| compound | symmetry | method | result |
|---|---|---|---|
| GaTe | Cmc21 | r²SCAN+D4 | exfoliation energy 13.2 meV/Å²; exfoliation energy without the dispersion term 3.1 meV/Å² |
| triclinic AgBSe$_2$ | P$\bar{1}$, triclinic | r²SCAN+rVV10 | exfoliation energy 12.6 meV/Å²; exfoliation energy 50 meV/atom; exfoliation energy from a better stacking 14.8 meV/Å²; layer ionisation energy 5.82 eV |
| hexagonal Br$_2$FY | P6$_3$/mmc, hexagonal | r²SCAN+rVV10 | exfoliation energy 12.7 meV/Å²; exfoliation energy 43 meV/atom; layer ionisation energy 7.85 eV; layer electron affinity 3.41 eV; layer thickness between outermost nuclei 3.86 Å |
| trigonal P$_2$S$_8$Ti$_3$ | P$\bar{3}$m1, trigonal | r²SCAN+rVV10 | exfoliation energy 12.6 meV/Å²; exfoliation energy 40 meV/atom; exfoliation energy from a better stacking 20.3 meV/Å²; layer states at Fermi level 0.32 per eV per atom |